Simulation summary

Within PBEsol, NaAg2AuS2 (C2/m) (remark: doubtful: it relaxed to a cell whose proportions differ from the given one's by over 8%) is found to have a unit-cell volume of 287.4 Å³, a number of formula units Z of 2 and a volume per atom of 23.95 Å³. ordered Ta0.5Nb0.5C (P4/nmm, no. 129) was studied in MACE-MPA-0 (machine-learned potential), where its unit-cell volume equals 90.55 Å³ and its number of atoms in the cell equals 8. TiCuCdSe4 (I-4, no. 82) was studied in PBEsol, where its unit-cell volume (Z = 2) equals 342.3 Å³. Within MS1, PtIr (P4/nmm, no. 129) is found to have a unit cell volume (Z = 2) of 57.31 Å³. Within LDA, half-Heusler ZnLiP is found to have a unit-cell volume (12 atoms) of 175.3 Å³. Within HSE06, Cu2SiSe3 (Cmc2_1, no. 36) is found to have a unit cell volume (24 atoms) of 504.6 Å³ and a volume per atom of 21.03 Å³. Within SevenNet-0+D3(BJ) (machine-learned potential), Sb3As5O12 (P1, no. 1) is found to have a volume of the conventional unit cell (20 atoms) of 324.3 Å³. Pt2Li (Fd-3m, no. 227) was studied in r²SCAN, where its conventional cell volume equals 401.8 Å³ and its number of atoms in the cell equals 24. GaCuTa4C2 (P-6m2, no. 187) was studied in r²SCAN, where its volume of the conventional unit cell (8 atoms) equals 111.5 Å³. CdAg4 (Immm, no. 71) was studied in HSE06, where its cell volume V equals 182.7 Å³ and its number of atoms in the cell equals 10. Within AM05, NiSrH6 (R-3m, no. 166) is found to have a unit cell volume (hexagonal axes, 24 atoms) of 219.2 Å³. Cd2SrSb2 (P-3m1, no. 164) was studied in PBEsol, where its conventional cell volume (Z = 1) equals 148.1 Å³. Within PBEsol, Zn2Cd2CaTe5 (Imm2, no. 44) is found to have a unit cell volume of 661.1 Å³ and a number of atoms in the cell of 20. RbGdNiO3 (Cmcm) was studied in r²SCAN+U, where its unit-cell volume equals 417.1 Å³, its number of formula units Z equals 4 and its volume per atom equals 17.38 Å³. GaReBe4 (F-43m, no. 216) was studied in MACE-MPA-0 (machine-learned potential), where its volume of the unit cell (24 atoms) equals 233.9 Å³. Within PBEsol, In4Ni3Au (P3m1, no. 156) is found to have a unit cell volume (8 atoms) of 140.5 Å³. Ga3AlPd4Y2 (Amm2, no. 38) was studied in HSEsol, where its unit cell volume equals 357.1 Å³, its number of formula units Z equals 2 and its volume per atom equals 17.86 Å³. NpRbCs2Br6 (P2_1/c, no. 14) was studied in r²SCAN+U, where its conventional cell volume (Z = 2) equals 875.0 Å³. Within PBEsol, Mo2N (P-31m, no. 162) is found to have a unit cell volume (Z = 3) of 107.7 Å³. MgBe2F6 (P-31m) was studied in r²SCAN+rVV10, where its cell volume equals 75.42 Å³ and its number of atoms in the cell equals 9. As2Se3 (C2/m, no. 12) was studied in MACE-MPA-0+D3(BJ) (machine-learned potential), where its unit-cell volume (20 atoms) equals 485.5 Å³ and its volume per atom equals 24.28 Å³. Cu3Au-type Pt3V was studied in r²SCAN, where its volume of the unit cell (4 atoms) equals 59.28 Å³ and its volume per atom equals 14.82 Å³. Within r²SCAN+rVV10, Au2Pd4PtNi (I4/mmm, no. 139) is found to have a unit cell volume of 239.3 Å³ and a number of atoms in the cell of 16. Within PBEsol, Sn2LuLa2 (Immm, no. 71) is found to have a cell volume V of 303.2 Å³, a number of formula units Z of 2 and a volume per atom of 30.32 Å³. Within r²SCAN, Ti5Ga4 (P63/mcm) is found to have a cell volume V (Z = 2) of 288.0 Å³. Within r²SCAN+rVV10, K2TeI6 (P21/c) is found to have a cell volume V (Z = 2) of 740.2 Å³ and a volume per atom of 41.12 Å³. Within rev-vdW-DF2, Hf3ZrS8 (P2/m) is found to have a volume of the conventional unit cell of 275.0 Å³, a number of formula units Z of 1 and a volume per atom of 22.91 Å³. Within PBE+D3, dolomite MgCaC2O6 is found to have a unit cell volume (hexagonal axes) of 331.5 Å³ and a number of formula units Z of 3. PaIn2TlBr8 (P2/m, no. 10) was studied in r²SCAN+rVV10, where its unit cell volume (Z = 1) equals 468.7 Å³ and its volume per atom equals 39.06 Å³. Sn2CGe (R3m, no. 160) was studied in PBE, where its cell volume V (hexagonal axes, 24 atoms) equals 555.9 Å³. Within r²SCAN, SnYP2 (P4/nmm, no. 129) is found to have a conventional cell volume of 183.4 Å³, a number of atoms in the cell of 8 and a volume per atom of 22.93 Å³. CdAg2SiO4 (Pc, no. 7) was studied in r²SCAN, where its volume of the conventional unit cell equals 225.9 Å³, its number of atoms in the cell equals 16 and its volume per atom equals 14.12 Å³.